Calculated properties

According to r2SCAN + SOC, hole transport in ordered Zr<sub>0.5</sub>Ti<sub>0.5</sub>O<sub>2</sub> (P1, triclinic) has a Seebeck coefficient at 300 K (doping 1e+18 per cm³) of 645 μV/K, a Seebeck coefficient at 300 K (doping 1e+19 per cm³) of 447 μV/K, a Seebeck coefficient at 300 K (doping 1e+20 per cm³) of 252 μV/K and a Seebeck coefficient at 300 K (doping 1e+21 per cm³) of 86 μV/K. At the HSE06 + SOC level, electrons in MgZn2As2 (P-3m1) shows a Seebeck coefficient at 300 K (doping 1e+18 per cm³) of -439 μV/K, a Seebeck coefficient at 300 K (doping 1e+19 per cm³) of -246 μV/K, a Seebeck coefficient at 300 K (doping 1e+20 per cm³) of -88 μV/K and a Seebeck coefficient at 300 K (doping 1e+21 per cm³) of -29 μV/K. According to r2SCAN + SOC, mobile electrons in copper(I) dicyanamide (CuC<sub>2</sub>N<sub>3</sub>) (Cmcm, orthorhombic) has a Seebeck coefficient at 300 K (doping 1e+18 per cm³) of -456 μV/K, a Seebeck coefficient at 300 K (doping 1e+19 per cm³) of -262 μV/K, a Seebeck coefficient at 300 K (doping 1e+20 per cm³) of -98 μV/K and a Seebeck coefficient at 300 K (doping 1e+21 per cm³) of -32 μV/K. At the HSE06 + SOC level, hole transport in Ba<sub>4</sub>RbSb<sub>3</sub>O (I4/mcm, tetragonal) shows a Seebeck coefficient at 300 K (doping 1e+18 per cm³) of 568 μV/K, a Seebeck coefficient at 300 K (doping 1e+19 per cm³) of 372 μV/K, a Seebeck coefficient at 300 K (doping 1e+20 per cm³) of 195 μV/K and a Seebeck coefficient at 300 K (doping 1e+21 per cm³) of 64 μV/K. According to r2SCAN + SOC, mobile electrons in ScAgTe<sub>2</sub> (P-3m1, trigonal) (remark: The undoped crystal's own electrons and holes change the coefficient by 10 μV/K or more up to 10¹⁸ per cm³ at 300 K, up to 10²⁰ at 600 K and up to 10²⁰ at 900 K, and the second set's often at heavier doping and lower temperature too. Those values, of which some even have their sign reversed, hang on the gap, and on giving electrons and holes the same relaxation time. r2SCAN usually makes a gap too narrow. HSE06 gives these bands a gap of 0.52 eV) has a Seebeck coefficient at 300 K (doping 1e+18 per cm³) of -187 μV/K, a Seebeck coefficient at 300 K (doping 1e+19 per cm³) of -332 μV/K, a Seebeck coefficient at 300 K (doping 1e+20 per cm³) of -162 μV/K and a Seebeck coefficient at 300 K (doping 1e+21 per cm³) of -61 μV/K. According to r2SCAN + SOC, holes in ScCl3 (R-3) has a Seebeck coefficient at 300 K (doping 1e+18 per cm³) of 628 μV/K, a Seebeck coefficient at 300 K (doping 1e+19 per cm³) of 430 μV/K, a Seebeck coefficient at 300 K (doping 1e+20 per cm³) of 235 μV/K and a Seebeck coefficient at 300 K (doping 1e+21 per cm³) of 75 μV/K. At the r2SCAN + SOC level, hole transport in ordered Bi<sub>2</sub>Te<sub>2.5</sub>Se<sub>0.5</sub> (C2/m, monoclinic) (remark: The undoped crystal's own electrons and holes change the coefficient by 10 μV/K or more up to 10²¹ per cm³ at 300 K, up to 10²¹ at 600 K and up to 10²¹ at 900 K, and the second set's often at heavier doping and lower temperature too. Those values, of which some even have their sign reversed, hang on the overlap, and on giving electrons and holes the same relaxation time. r2SCAN can close a real gap. HSE06 gives these bands no gap) shows a Seebeck coefficient at 300 K (doping 1e+18 per cm³) of -15 μV/K, a Seebeck coefficient at 300 K (doping 1e+19 per cm³) of -15 μV/K, a Seebeck coefficient at 300 K (doping 1e+20 per cm³) of -10 μV/K and a Seebeck coefficient at 300 K (doping 1e+21 per cm³) of 26 μV/K. At the HSE06 + SOC level, hole transport in Bi<sub>2</sub>S<sub>6</sub>O<sub>21</sub> (P-1, triclinic) (remark: The holes are so heavy that they may hop rather than move in bands, which the calculation assumes) shows a Seebeck coefficient at 300 K (doping 1e+18 per cm³) of 684 μV/K, a Seebeck coefficient at 300 K (doping 1e+19 per cm³) of 486 μV/K, a Seebeck coefficient at 300 K (doping 1e+20 per cm³) of 286 μV/K and a Seebeck coefficient at 300 K (doping 1e+21 per cm³) of 80 μV/K. According to r2SCAN + SOC, mobile electrons in ordered W<sub>0.5</sub>Mo<sub>0.5</sub>Se<sub>2</sub> (P-3m1, trigonal) (remark: The undoped crystal's own electrons and holes change the coefficient by 10 μV/K or more up to 10¹⁸ per cm³ at 900 K, and the second set's often at heavier doping and lower temperature too. Those values hang on the gap, and on giving electrons and holes the same relaxation time. r2SCAN usually makes a gap too narrow. HSE06 gives these bands a gap of 1.31 eV) has a Seebeck coefficient at 300 K (doping 1e+18 per cm³) of -590 μV/K, a Seebeck coefficient at 300 K (doping 1e+19 per cm³) of -393 μV/K, a Seebeck coefficient at 300 K (doping 1e+20 per cm³) of -205 μV/K and a Seebeck coefficient at 300 K (doping 1e+21 per cm³) of -66 μV/K. According to HSE06 + SOC, hole transport in AuAgBa<sub>4</sub>O<sub>6</sub> (Cmcm, orthorhombic) has a Seebeck coefficient at 300 K (doping 1e+18 per cm³) of 547 μV/K, a Seebeck coefficient at 300 K (doping 1e+19 per cm³) of 350 μV/K, a Seebeck coefficient at 300 K (doping 1e+20 per cm³) of 166 μV/K and a Seebeck coefficient at 300 K (doping 1e+21 per cm³) of 56 μV/K. At the r2SCAN + SOC level, mobile electrons in TiCaTeO<sub>6</sub> (P-31c, trigonal) shows a Seebeck coefficient at 300 K (doping 1e+18 per cm³) of -573 μV/K, a Seebeck coefficient at 300 K (doping 1e+19 per cm³) of -376 μV/K, a Seebeck coefficient at 300 K (doping 1e+20 per cm³) of -192 μV/K and a Seebeck coefficient at 300 K (doping 1e+21 per cm³) of -48 μV/K. At the HSE06 + SOC level, hole transport in BeZnS<sub>2</sub> (Pmc2<sub>1</sub>, orthorhombic) shows a Seebeck coefficient at 300 K (doping 1e+18 per cm³) of 475 μV/K, a Seebeck coefficient at 300 K (doping 1e+19 per cm³) of 281 μV/K, a Seebeck coefficient at 300 K (doping 1e+20 per cm³) of 115 μV/K and a Seebeck coefficient at 300 K (doping 1e+21 per cm³) of 48 μV/K.